Computed values

According to self-consistent phonons (a learned potential corrected by r2SCAN+rVV10, on DFT's structure as the potential relaxed it when warm), tetragonal Li2Rh2SbTlZr2 [I-42d] (temperature: 300) has a static ω_min in the supercell (SCPH, r2SCAN-corrected ML potential, T = 300 K) of 62 cm-1, a lowest static phonon frequency among unit-cell-doubling modes at 300 K from SCPH using an r²SCAN-corrected interatomic potential of 62 cm-1, a lowest static optical phonon frequency at Γ (SCPH, r²SCAN-corrected potential, 300 K) of 81 cm-1, a static frequency of the lowest zone-center optical phonon, if polar, at 300 K (SCPH, r2SCAN-corrected potential) of 81 cm-1, an anharmonicity score σ^A at 300 K from SCPH using an r2SCAN+rVV10-corrected MLIP of 0.16 and a SCPH volume V at T = 300 K with an interatomic potential corrected to the r2SCAN level of 16.86 Å³/atom.